TlCuHfSe₃ (Cmcm, #63) by DFT-r2SCAN -> isochoric heat capacity (50 K) 72.0 J/(mol K), isochoric heat capacity (100 K) 115.8 J/(mol K), isochoric heat capacity (200 K) 139.2 J/(mol K), isochoric heat capacity (298 K) 144.6 J/(mol K), isochoric heat capacity (600 K) 148.2 J/(mol K), isochoric heat capacity (1000 K) 149.4 J/(mol K)
PdCuAsO (P4/nmm, #129) by DFT-r2SCAN -> isochoric heat capacity (50 K) 26.0 J/(mol K), isochoric heat capacity (100 K) 55.6 J/(mol K), isochoric heat capacity (200 K) 81.2 J/(mol K), isochoric heat capacity (298 K) 90.0 J/(mol K), isochoric heat capacity (600 K) 97.2 J/(mol K), isochoric heat capacity (1000 K) 98.8 J/(mol K)
Re₃P₄ (C2/m, #12) by DFT-r2SCAN -> isochoric heat capacity (50 K) 23.1 J/(mol K), isochoric heat capacity (100 K) 71.4 J/(mol K), isochoric heat capacity (200 K) 129.5 J/(mol K), isochoric heat capacity (298 K) 151.2 J/(mol K), isochoric heat capacity (600 K) 168.0 J/(mol K), isochoric heat capacity (1000 K) 172.2 J/(mol K)
La₃MnAlSe₇ (P6₃, #173) by r2SCAN+rVV10 -> isochoric heat capacity (50 K) 116 J/(mol K), isochoric heat capacity (100 K) 214 J/(mol K), isochoric heat capacity (200 K) 270 J/(mol K), isochoric heat capacity (298 K) 284 J/(mol K), isochoric heat capacity (600 K) 295 J/(mol K), isochoric heat capacity (1000 K) 298 J/(mol K)
LiBa₃IrO₆ (C2/c, #15) by DFT-r2SCAN -> isochoric heat capacity (50 K) 55 J/(mol K), isochoric heat capacity (100 K) 122 J/(mol K), isochoric heat capacity (200 K) 198 J/(mol K), isochoric heat capacity (298 K) 232 J/(mol K), isochoric heat capacity (600 K) 262 J/(mol K), isochoric heat capacity (1000 K) 270 J/(mol K)
ZnIn₂SeS₃ (P1, #1) by r2SCAN+rVV10 -> isochoric heat capacity (50 K) 53.9 J/(mol K), isochoric heat capacity (100 K) 101.5 J/(mol K), isochoric heat capacity (200 K) 146.3 J/(mol K), isochoric heat capacity (298 K) 160.3 J/(mol K), isochoric heat capacity (600 K) 170.8 J/(mol K), isochoric heat capacity (1000 K) 173.6 J/(mol K)
Sr₃TaP₃O (Pnma, #62) by r2SCAN+rVV10 -> isochoric heat capacity (50 K) 55.2 J/(mol K), isochoric heat capacity (100 K) 112.8 J/(mol K), isochoric heat capacity (200 K) 160.8 J/(mol K), isochoric heat capacity (298 K) 178.4 J/(mol K), isochoric heat capacity (600 K) 193.6 J/(mol K), isochoric heat capacity (1000 K) 197.6 J/(mol K)
lead formate (C2H2O4Pb) (P2₁2₁2₁, #19) by r2SCAN+rVV10 -> isochoric heat capacity (50 K) 40.5 J/(mol K), isochoric heat capacity (100 K) 81.9 J/(mol K), isochoric heat capacity (200 K) 113.4 J/(mol K), isochoric heat capacity (298 K) 128.7 J/(mol K), isochoric heat capacity (600 K) 165.6 J/(mol K), isochoric heat capacity (1000 K) 192.6 J/(mol K)